{"compound": "K2GeO3 (potassium metagermanate)", "space_group": "Cmc2_1, orthorhombic", "method": "DFT-PBEsol", "unit-cell volume [Å³]": 431.3, "number of atoms in the cell": 24}
{"compound": "CdVO2S", "space_group": "P4/mmm, tetragonal", "method": "DFT-PBE", "unit-cell volume (Z = 1) [Å³]": 71.66}